First-principles data

Compound	Space group	Theory	Result
orthorhombic Pb3Ti2O7 (lead titanium oxide)	Imm2	DFT (r2SCAN)	cell volume V 350.4 Å³; number of atoms in the cell 24
CaBGeH	P3m1	DFT (PBEsol)	cell volume V 52.15 Å³; number of atoms in the cell 4; volume per atom 13.04 Å³
monoclinic intermetallic CaAg2	C2/m	hybrid DFT (HSE06)	cell volume V (12 atoms) 286.7 Å³; volume per atom 23.89 Å³
monoclinic Sb2O3	P2_1/c	DFT (r2SCAN)	cell volume V 365.2 Å³; number of formula units Z 4; volume per atom 18.26 Å³
BaLu2S4	Pnma	DFT (r2SCAN)	cell volume V 689.4 Å³; number of formula units Z 4; volume per atom 24.62 Å³
Ca2Pt7InP3	I-4m2	DFT (r2SCAN)	cell volume V (26 atoms) 446.2 Å³
trigonal Mn9Si2Ge	P-3m1	r2SCAN+rVV10	cell volume V 150.3 Å³; number of atoms in the cell 12
alpha-InCl	P213	DFT-LDA	cell volume V 1651 Å³; number of atoms in the cell 64
rhombohedral CS14	R-3m	r2SCAN+rVV10+SOC	cell volume V (hexagonal axes) 1141 Å³; number of atoms in the cell 45
orthorhombic Hf2Se3 (hafnium selenide)	Fddd	r2SCAN+rVV10	cell volume V 1767 Å³; number of atoms in the cell 80
tetragonal intermetallic Er2Pd2In	P4/mbm	DFT (PBE)	cell volume V (10 atoms) 217.9 Å³
tetragonal Co2CrS4 (cobalt chromium sulfide)	I-42m	rev-vdW-DF2	cell volume V 255.1 Å³; number of formula units Z 2; volume per atom 18.22 Å³